DFT results

Compound & Symmetry & Theory & Result \\
\hline
bismuth gallium indium oxide Bi2GaInO6 & P-6m2, No. 187 & SevenNet-0+D3(BJ) (machine-learned potential) & unit-cell volume 145.5 Å³; number of atoms in the cell 10; volume per atom 14.55 Å³ \\
MoPt2-type Ni2V & - & r2SCAN+rVV10 & unit-cell volume (6 atoms) 66.01 Å³ \\